First-principles data

| Formula | Symmetry | Case | Method | Result |
|---|---|---|---|---|
| InGa<sub>4</sub>As<sub>2</sub>Sb<sub>3</sub> | R3m | +0.75% uniaxial strain along [0001] | DFT (r2SCAN) | lowest ω<sub>opt</sub>(Γ) (< 0 if imaginary) 34.47 cm^-1 |
| Hf-Rh-Au-Al compound Hf<sub>3</sub>RhAu<sub>2</sub>Al<sub>3</sub> | P-62m | - | DFT (r2SCAN) | bulk modulus B<sub>0</sub> 159 GPa |